Simulation summary

According to GGA-PBEsol, rhombohedral AlCaGePd (R3m, No. 160) has a second-order elastic constant C13 of 38.27 GPa, a second-order elastic constant C33 of 76.62 GPa, a second-order elastic constant C44 of 32.11 GPa, an unscreened plasma energy averaged over polarisation directions of 4.658 eV, an in-plane Drude plasma frequency of 4.897 eV and a Drude ħω_p (c-axis component) of 4.138 eV.
At the DD-RSH-CAM level, a vacant O site (VO) in monoclinic C₁₈H₃₂CdN₆O₈ (C2, No. 5) (Wyckoff site 4c, atomic coordinates 0.04, 0.62, 0.17) shows a charge-state transition level (+2/+1) referenced to the VBM of 2.03 eV, a charge-state transition level (+2/+1) under the CBM of 7.06 eV, a charge-state transition level (+1/0) referenced to the VBM of 3.78 eV, a charge-state transition level (+1/0) under the CBM of 5.30 eV, a charge-state transition level (0/−1) referenced to the VBM of 7.82 eV and a charge-state transition level (0/−1) under the CBM of 1.27 eV.
At the r²SCAN level, monoclinic C₃Co₃Cr₄Y₂ (C2/c, No. 15) shows an Y 4d partial density of states at the Fermi level per eV per Y atom of 0.21, a Cr 3d partial density of states at the Fermi level per eV per Cr atom of 0.90, a Co 3d partial density of states at the Fermi level per eV per Co atom of 0.54 and a C 2p partial density of states at the Fermi level per eV per C atom of 0.091.
According to r²SCAN, orthorhombic HfO₅Y₂ (Pnma, No. 62) has an ω_max of 814 cm⁻¹, a frequency of the highest longitudinal optical (LO) mode at the Γ point of 775 cm⁻¹, a first moment of the normalized phonon density of states of 334 cm⁻¹, a Debye temperature from the mean phonon frequency of 641 K, a width of the largest phonon bandgap of 20 cm⁻¹ and a ZPE of 62.2 meV per atom.
According to the study of a defect (r2SCAN+rVV10, against HSE06's band edges), H at an interstitial site (Hᵢ) in trigonal BrSbSi₃ (P3m1, No. 156) has a ΔH_f of the defect at E_F = E_VBM + E_g/2 in its most favorable growth limit of 1.61 eV.
At the r²SCAN level, orthorhombic CaOSZn (Pnma, No. 62) shows a √⟨u_a²⟩ of Ca at 298 K of 0.090 Å, an rms displacement of Ca along the b axis at 298 K of 0.086 Å, a u_rms of Ca along c at 298 K of 0.098 Å, a √⟨u_a²⟩ of Zn at 298 K of 0.092 Å, an rms displacement of Zn along the b axis at 298 K of 0.097 Å and a u_rms of Zn along c at 298 K of 0.091 Å.
According to r²SCAN, Na2LiAlP2 (Cmce) has a 1D u_rms(Na) at 298 K of 0.137 Å, a 1D u_rms(Li) at 298 K of 0.116 Å, a 1D u_rms(Al) at 298 K of 0.087 Å and a 1D u_rms(P) at 298 K of 0.090 Å.
According to r2SCAN+rVV10, a neutral Ag vacancy in AgZnGaSe3 (C2221) (Ag-rich) has a defect formation enthalpy ΔH_f of 0.7 eV.
According to r²SCAN, rhombohedral Ca₂Pd₉Sr (R-3m, No. 166) has a mean atomic volume of 19 Å³/atom.
At the r²SCAN level, orthorhombic Hf₆MgZr (Amm2, No. 38) shows an unscreened intraband plasma energy of 2.30 eV, a smallest principal value of unscreened ħω_p of 2.05 eV, a lowest plasmon energy ħω_pl of 15.75 eV, a solar-weighted absorptance of an optically thick sample of 41 %, a T_vis of a 10 nm film of 22 % and a hyperbolic bandwidth of 0.00 eV.
At the r²SCAN level, Mg3Ir4Ga4 (Immm) shows a Fermi-level DOS including spin-orbit effects of 0.36 per eV per atom.
According to r²SCAN, SrPt2AuB (P4mm) has a mean atomic volume of 17 Å³/atom.